We ran DFT (PBEsol) on hexagonal CaMg3 (P63/mmc) and found that its entropy at 298.15 K is 139.52 J/(mol K).
We ran DFT (PBEsol) on NbGe2 (I4/mmm) and found that its entropy at 298.15 K is 93.30 J/(mol K).
When BaIn2P2 (R-3m) is calculated with DFT (PBEsol), the entropy at 298.15 K is 182.20 J/(mol K).
We ran r2SCAN meta-GGA on trigonal ScAgSe2 (P-3m1) and found that its entropy at 298.15 K is 162.92 J/(mol K).
We ran PET-OMAD-S (machine-learned potential) on rhombohedral TaNb2N3 (R32) and found that its entropy at 298.15 K is 98.88 J/(mol K).
We ran DFT (PBEsol) on RuCo2Si3 (P4/mmm) and found that its entropy at 298.15 K is 159.30 J/(mol K).
When HfZrCB (P4/mmm) is calculated with DFT (PBEsol), the entropy at 298.15 K is 77.52 J/(mol K).
We ran DFT (PBEsol) on tetragonal BiSO (I4/mmm) and found that its entropy at 298.15 K is 92.34 J/(mol K).
We ran DFT (PBEsol) on O3-NaScO2 (R-3m) and found that its entropy at 298.15 K is 73.04 J/(mol K).
When tetragonal B2AsBi (P-4m2) is calculated with PET-OMAD-S (machine-learned potential), the entropy at 298.15 K is 89.80 J/(mol K).
When trigonal CaMg2Sb2 (P-3m1) (at 6 GPa) is calculated with DFT (PBEsol), the entropy at 298.15 K is 163.60 J/(mol K).
When rhombohedral CaSnSe2 (R-3m) is calculated with DFT-LDA, the entropy at 298.15 K is 162.68 J/(mol K).
We ran DFT (PBEsol) on tetragonal Pb4S3Se (P4/mmm) and found that its entropy at 298.15 K is 369.92 J/(mol K).
We ran PET-OMAD-S (machine-learned potential) on CaMgS2 (R-3m) and found that its entropy at 298.15 K is 107.92 J/(mol K).
We ran DFT (PBEsol) on hexagonal potassium bismuthide (K3Bi) (P63/mmc) and found that its entropy at 298.15 K is 215.08 J/(mol K). Experiment gives it a standard entropy of 198 J/(mol K) (298 K).
We ran DFT (PBEsol) on TaAl3 (P4/mmm) and found that its entropy at 298.15 K is 113.68 J/(mol K).
We ran PET-OMAD-S (machine-learned potential) on trigonal BaAg2S2 (P-3m1) and found that its entropy at 298.15 K is 212.20 J/(mol K).
We ran r2SCAN meta-GGA on SiGe (P-3m1) and found that its entropy at 298.15 K is 49.64 J/(mol K).
We ran DFT (PBEsol) on trigonal GaB2NP2 (P3m1) and found that its entropy at 298.15 K is 75.42 J/(mol K).
We ran r2SCAN meta-GGA on tetragonal RuRhGa2 (P4/mmm) and found that its entropy at 298.15 K is 127.52 J/(mol K).
When tetragonal BaMg2As2 (I4/mmm) is calculated with r2SCAN meta-GGA, the entropy at 298.15 K is 177.70 J/(mol K).
When delafossite silver aluminum oxide (AgAlO2) (R-3m) is calculated with PET-OMAD-S (machine-learned potential), the entropy at 298.15 K is 72.08 J/(mol K).
We ran DFT (PBEsol) on rhombohedral Ge3C (R3m) and found that its entropy at 298.15 K is 101.44 J/(mol K).
When tetragonal CuGaSe2 (copper gallium selenide) (P42/m) is calculated with DFT (PBEsol), the entropy at 298.15 K is 166.52 J/(mol K).